1. MgCd(AsO₄)F (space group C2/c): DFT-r2SCAN hole mass (along b) 5.0 m_e, hole mass (at 2° from the normal to the bc plane) 5.2 m_e, hole mass (at 2° from c) 21 m_e